Computed values

crystal, symmetry, case, theory, remark, result
Au3 Cu3 Hf3 Ti1 Zr2, "Cmm2, orthorhombic", -, SevenNet-0 (machine-learned potential), -, energy of formation -0.32 eV per atom
Ga12 Ti1, "Im-3, cubic", -, GGA-PBEsol, -, density 6.628 g/cm³; mean distance to the nearest neighbour 2.774 Å; lattice constant a 7.624 Å; mean distance from the Ti site to its 12 nearest neighbours 2.774 Å
Au1 Cd2 Co2 Rh1 Ta2, "P-4m2, tetragonal", +3% (110) biaxial strain, r2SCAN meta-GGA, -, net moment 0.25 μB per atom
Ir1 Pd1 Pt1, "P3m1, trigonal", -, r2SCAN meta-GGA, -, states at Fermi level with spin-orbit coupling 1.37 per eV per atom
Ba3Te2S, P-3m1, electrons, HSE06+SOC, -, Seebeck coefficient at 900 K (doping 1e+18 per cm³) -633 μV/K; Seebeck coefficient at 900 K (doping 1e+19 per cm³) -436 μV/K; Seebeck coefficient at 900 K (doping 1e+20 per cm³) -242 μV/K; Seebeck coefficient at 900 K (doping 1e+21 per cm³) -80 μV/K
crystalline Nb gate electrode on ZrO2, -, -, r²SCAN with HSE06 band edges, a learned potential made the glass; doubtful, hole barrier 4.106 eV
Ba(O2)2, C2/c, (111) surface, r²SCAN+rVV10, -, surface energy 0.46 J/m²
C6 Fe1 P6 Si2, "P-31m, trigonal", -, rVV10, -, mean electron mass 0.45 electron masses
C8H14Cl2N2O2Pd, "P-1, triclinic", -, r²SCAN+rVV10 shifted to the HSE06 gap, -, refractive index at long wavelengths 1.71; electronic permittivity 2.94; refractive index at 589 nm 1.74; birefringence at long wavelengths 0.069; birefringence at 589 nm 0.078; Abbe number 36
AlSe, P-6m2, -, r²SCAN+rVV10, -, mean phonon frequency (Al) 291 cm-1; mean phonon frequency (Se) 144 cm-1
Co2 Mo1 Pt1, "I4/mmm, tetragonal", -, GGA-PBEsol, -, volume 12.5 Å³ per atom
Co2 In3 Y3, "C2/m, monoclinic", -, r2SCAN meta-GGA, -, states at the Fermi level 0.48 per eV per atom
Ca1 F6 Sn1 Zn1, "P312, trigonal", -, r2SCAN meta-GGA, -, calculated band gap 3.95 eV
Ge1 P2 S6, "R3, rhombohedral", -, r²SCAN+rVV10, -, energy above hull 14 meV/atom; cohesive energy 3.55 eV/atom; density 2.84 g/cm³
SrNiSb, C2/m, -, r²SCAN+rVV10, -, field gradient Vzz (Sr) -2.90 ×10²¹ V/m²; field gradient's asymmetry (Sr) 0.11; quadrupole coupling size (Sr) 21.4 MHz; highest NQR line (Sr) 3.56 MHz; field gradient Vzz (Ni) -2.27 ×10²¹ V/m²; field gradient's asymmetry (Ni) 0.61
Ga1 Ge1 N1 Sr2, "P21/m, monoclinic", -, r²SCAN shifted to the HSE06 gap, -, refractive index at 589 nm (along b) 3.42; refractive index at 589 nm (at 13° from c) 2.77; refractive index at 589 nm (at 32° from a) 3.32
ordered ZnSe0.5S0.5, "P3m1, trigonal", fluorine replacing sulfur (FS), HSE06 hybrid DFT, -, transition level above valence band (+1/-1) 2.11 eV; transition level below conduction band (+1/-1) 0.55 eV
C12H18N4O, "P-1, triclinic", -, r²SCAN+rVV10, -, nearest neighbours (H–O) 0.99 Å; nearest neighbours (C–H) 1.08 Å; nearest neighbours (C–N) 1.33 Å; nearest neighbours (N–N) 1.36 Å
PNO2F6, Cmmm, at 0.5 GPa, PBEsol+D3, doubtful: it relaxed to a cell whose proportions differ from the given one's by over 8%, lowest optical phonon at the zone centre (negative if imaginary) 28.34 cm⁻¹
Al0.4375Ga0.5625As0.9375Sb0.0625/GaAs on GaAs(001), -, -, HSE06+SOC, -, electron barrier from the first layer into the second -0.342 eV; hole barrier from the first layer into the second -0.119 eV; calculated first layer's gap 1.765 eV; calculated second layer's gap 1.304 eV
Pt3Ni3GeSi2, I-4m2, at 6 GPa, MS-PBEl, -, volume 13.8 Å³ per atom
PuZn2, Fd-3m, -, r2SCAN meta-GGA, -, density of states within about 0.4 eV of the Fermi level 1.303 states/eV per atom; spin polarisation near the Fermi level 52.74 %; largest spin moment on one atom 5.181 μB
4H-silicon carbide, -, antisite carbon on the silicon sublattice paired with phosphorus replacing silicon (CSi–PSi), r2SCAN meta-GGA, -, binding energy (positive if they attract) (C_Si(0) + P_Si(+1) → C_Si–P_Si(+1)) 0.00 eV
"crystalline RuTc gate electrode on Al2O3, with 2 O/nm² at the interface", -, -, r2SCAN meta-GGA, a learned potential made the glass; this method failed its lab check, effective work function 4.808 eV
clinopyroxene CaZnGe2O6, "C2/c, monoclinic", "vanadium replacing zinc, Δμ at the growth limit of lowest defect ΔHf", r²SCAN with HSE06 band edges, further charges may be stable, formation energy with Fermi level at valence band top (charge +3) -5.37 eV; formation energy with Fermi level at valence band top (charge +2) -4.64 eV; formation energy with Fermi level at valence band top (charge +1) -2.73 eV; formation energy with Fermi level at valence band top (charge 0) 1.09 eV; formation energy with Fermi level at valence band top (charge -1) 6.25 eV
Al3 As2 Ga1 Sb2, "P-4m2, tetragonal", -, r2SCAN meta-GGA, -, volume 25.9 Å³ per atom
B1 Rh6 Th2, "Fm-3m, cubic", -, r2SCAN meta-GGA, -, mean Bader basin volume (Th) 18.4 Å³; mean Bader basin volume (Rh) 17.0 Å³; mean Bader basin volume (B) 6.5 Å³
Cu2HgIn2S5, Cm, at 300 K, r2SCAN meta-GGA, -, lattice thermal conductivity 1.5 W/(m K); isotopically pure lattice thermal conductivity 1.5 W/(m K); lattice thermal conductivity in 100 nm grains 1.1 W/(m K); lattice thermal diffusivity 0.87 mm²/s; isochoric heat capacity 1.73 MJ/(m³ K); heat capacity weighted anharmonic linewidth percent of frequency 3.5
Rb3 S4 W1, "I-43m, cubic", -, HSE06 hybrid DFT, -, energy of formation -0.98 eV per atom
"crystalline Ti3Rh gate electrode on HfO2, with 7 O/nm² at the interface", -, -, r²SCAN with HSE06 band edges, a learned potential made the glass; doubtful, hole barrier 4.111 eV
Ba1 Cu1 Lu1 S3, "Cmcm, orthorhombic", -, r2SCAN meta-GGA, -, calculated band gap 1.37 eV
Sr3NiIrO6, R-3c, -, r²SCAN+U, -, "sizes of spin moments (with spin-orbit coupling, Ni) 1.66 μB"